Simulation summary

crystal & method & remark & Allen-Feldman thermal conductivity at 300 K [W/(m K)] & thermal diffusivity at 300 K [mm²/s] \\
\hline
a-Ge0.42As0.17Sb0.1Te0.31 & r²SCAN+rVV10 & a learned potential made the glass; this method failed its lab check; its conductivities tend to be low & 0.171 & 0.124 \\
a-Ge0.16Te0.34Se0.5 & r²SCAN+rVV10 & a learned potential made the glass; this method failed its lab check; its conductivities tend to be low & 0.129 & 0.106 \\
amorphous Y90Hf10 oxide & r²SCAN+rVV10 & a learned potential made the glass; this method failed its lab check; its conductivities tend to be low & 0.909 & 0.394 \\
amorphous Hf31Si25Al22Y22 oxide & r²SCAN+rVV10 & a learned potential made the glass; this method failed its lab check; its conductivities tend to be low & 0.783 & 0.336 \\
a-Al0.78Ta0.14Zr0.08O1.68 & r²SCAN+rVV10 & a learned potential made the glass; this method failed its lab check; its conductivities tend to be low & 1.16 & 0.472 \\
a-Al0.95Sr0.05O1.475 & r²SCAN+rVV10 & a learned potential made the glass; this method failed its lab check; its conductivities tend to be low & 1.48 & 0.596 \\
amorphous Al76Zr19Ti5 oxide & r²SCAN+rVV10 & a learned potential made the glass; this method failed its lab check; its conductivities tend to be low & 1.29 & 0.519 \\
amorphous Hf50Lu50 oxide & r²SCAN+rVV10 & a learned potential made the glass; this method failed its lab check; its conductivities tend to be low & 0.748 & 0.310 \\
amorphous B47N41C7H5 at 2.951 g/cm³ & r²SCAN+rVV10 & a learned potential made the glass; this method failed its lab check; its conductivities tend to be low & 2.06 & 0.862 \\
a-Si0.15C0.51O0.05H0.29 (2.197 g/cm3) & r²SCAN+rVV10 & a learned potential made the glass; this method failed its lab check; its conductivities tend to be low & 0.951 & 0.501 \\
a-Ge0.22Sb0.2Te0.33Se0.25 & r²SCAN+rVV10 & a learned potential made the glass; this method failed its lab check; its conductivities tend to be low & 0.155 & 0.123 \\
a-Ti0.65Hf0.25Y0.1O1.95 & r²SCAN+rVV10 & a learned potential made the glass; this method failed its lab check; its conductivities tend to be low & 0.984 & 0.378 \\